Zn2(O2)F4 [C2/m] by r2SCAN+rVV10 → hole mass (along a) 6.0 m_e, hole mass (along b) 18 m_e
(10-10) Hf3Te4 surface [P63/m] by r2SCAN → surface energy 0.56 J/m2